magnesium zinc cadmium oxide MgZnCdO₃ [P1] by DFT-PBEsol → unit cell volume 157.0 Å³, number of atoms in the cell 12
U₂W intermetallic [I4/mmm] by DFT-PBEsol → unit cell volume (6 atoms) 110.7 Å³
TaPt₆Pb intermetallic [P4/mmm] by TM → unit cell volume (8 atoms) 129.8 Å³, volume per atom 16.22 Å³
W by DFT (LDA) → unit cell volume 30.75 Å³, number of atoms in the cell 2, volume per atom 15.38 Å³
SrCoSb₂S₅ [P2₁/c] by DFT-r2SCAN → unit cell volume (72 atoms) 1777 Å³
ytterbium magnesium germanide YbMgGe [Pnma] by DFT-r2SCAN → unit cell volume 267.5 Å³, number of formula units Z 4
SrMg₄Ga intermetallic [Cmcm] by DFT-r2SCAN → unit cell volume (Z = 4) 617.3 Å³
Ag6GaAl [R-3] by DFT-r2SCAN → unit cell volume (hexagonal axes) 420.7 Å³, number of formula units Z 3
Sr4AgPSe2 [Cmmm] by DFT-r2SCAN → unit cell volume (16 atoms) 508.2 Å³
radium strontium tungsten oxide Ra₂SrWO₆ [C2/m] by DFT-PBEsol → unit cell volume (Z = 2) 321.0 Å³
La₂Y₂O₅(O₂) [P3̄m1] by DFT-r2SCAN → unit cell volume 164.7 Å³, number of formula units Z 1
ZrNi₂In₃ intermetallic [P6/mmm] by DFT-r2SCAN → unit cell volume 110.2 Å³, number of formula units Z 1
rock-salt LaTe [Fm-3m] by r²SCAN+rVV10 → unit cell volume (8 atoms) 269.8 Å³
LiNbPtZn intermetallic [F4̄3m] by PET-OMat-S (machine-learned potential) → unit cell volume 238.2 Å³, number of formula units Z 4
Fe4CoPd2Ni [R3m] by EAM (force field) → unit cell volume (hexagonal axes) 295.5 Å³, number of atoms in the cell 24, volume per atom 12.31 Å³
sodium lead oxide Na₂PbO₃ [C2/c] by DFT-HSE06 → unit cell volume (24 atoms) 305.3 Å³